Q: What does r²SCAN give for CoYSi in I4/mmm?
A: The maximum spin moment within an atomic sphere is 0.90 Bohr magnetons and the energy by which the best altermagnetic configuration is favored over the best non-altermagnetic one is -117 meV per magnetic atom.

Task: estimate the r²SCAN result for Mg2CsI5 in C2.
Answer: formation energy from the elements -1.49 eV atom⁻¹

Q: What does PBEsol give for TiMnLaGe2 in I-4m2?
A: The average volume per atom is 18.7 Å³ per atom.

Task: estimate the r2SCAN+SOC result for electrons in BiAsSe3 in P21/m (remark: The undoped crystal's own electrons and holes change the coefficient by 10 μV/K or more up to 10¹⁹ per cm³ at 600 K and up to 10²⁰ at 900 K, and the second set's often at heavier doping and lower temperature too. Those values hang on the gap, and on giving electrons and holes the same relaxation time. r2SCAN usually makes a gap too narrow. HSE06 gives these bands a gap of 0.67 eV).
Answer: (PF/τ)_max (300 K, abs(S) ≥ 100 μV/K) 4.3 ×10¹⁰ W/(m K² s) and (PF/τ)_max (600 K, abs(S) ≥ 100 μV/K) 14 ×10¹⁰ W/(m K² s)

Q: What does HSE06+SOC give for electrons in LiGaBr4 in P21/c?
A: The absolute Seebeck coefficient S(T = 600 K) at doping level N = 1e+18 cm⁻³ is -506 uV/K, the absolute Seebeck coefficient S(T = 600 K) at doping level N = 1e+19 cm⁻³ is -310 uV/K, the absolute Seebeck coefficient S(T = 600 K) at doping level N = 1e+20 cm⁻³ is -136 uV/K and the absolute Seebeck coefficient S(T = 600 K) at doping level N = 1e+21 cm⁻³ is -59 uV/K.

Q: What does r2SCAN+SOC give for free holes in GaAgBaF6 in P312 (remark: The holes are so heavy that they may hop rather than move in bands, which the calculation assumes)?
A: The absolute Seebeck coefficient S(T = 900 K) at doping level N = 1e+18 cm⁻³ is 875 uV/K, the absolute Seebeck coefficient S(T = 900 K) at doping level N = 1e+19 cm⁻³ is 677 uV/K, the absolute Seebeck coefficient S(T = 900 K) at doping level N = 1e+20 cm⁻³ is 478 uV/K and the absolute Seebeck coefficient S(T = 900 K) at doping level N = 1e+21 cm⁻³ is 278 uV/K.

Q: What does r²SCAN give for ordered SrZn2Ge0.5Si1.5 in P-4m2?
A: The formation energy from the elements is -0.34 eV atom⁻¹.

Task: estimate the r²SCAN result for Al2TbSi2 in P-3m1.
Answer: Tb 5d partial density of states at the Fermi level per eV per Tb atom 0.70, Al 3p partial density of states at the Fermi level per eV per Al atom 0.13 and Si 3p partial density of states at the Fermi level per eV per Si atom 0.11

Q: What does r²SCAN give for RuLa2CaO6 in P21/c?
A: The calcium electric field gradient (Vzz) is 0.48 ×10²¹ V/m², the quadrupole asymmetry parameter for calcium is 0.81, the absolute value of the nuclear quadrupole coupling constant of calcium is 0.473 MHz, the highest NQR transition frequency for Ca is 0.094 MHz, the lanthanum electric field gradient (Vzz) is -12.6 ×10²¹ V/m² and the quadrupole asymmetry parameter for lanthanum is 0.25.

Q: What does r²SCAN give for SnAu3Ag4 in Immm?
A: The density of states at the Fermi level is 0.30 per eV per atom.

Q: What does r²SCAN give for Al3CoNi2 in P4/mmm?
A: The average volume per atom is 11.6 Å³ per atom.

Q: What does r2SCAN+rVV10 give for Ga2SrBr8 in C2/m?
A: The formation energy from the elements is -1.32 eV atom⁻¹.

Q: What does r²SCAN give for AlPd2(001) in Pnma (top layer Pd, then Al)?
A: The isotropic part of the surface stress tensor (positive for tension) is 1.8 N/m.

Task: estimate the r²SCAN result for ZnCo2CrC in P4/mmm.
Answer: crystallographic density Dx 7.52 g/cc

Q: What does r2SCAN+rVV10 with HSE06 band edges give for Br on Se's site in BaAsSe3 in P21/c (site 4e at 0.13 0.19 0.95) (remark: further charges may be stable)?
A: The free-to-bound emission linewidth at 300 K (electron capture in charge state +1) is 0.44 eV.

Task: estimate the HSE06+SOC result for holes in MoN2 in P-6m2.
Answer: absolute Seebeck coefficient S(T = 900 K) at doping level N = 1e+18 cm⁻³ 539 uV/K, absolute Seebeck coefficient S(T = 900 K) at doping level N = 1e+19 cm⁻³ 346 uV/K and absolute Seebeck coefficient S(T = 900 K) at doping level N = 1e+20 cm⁻³ 176 uV/K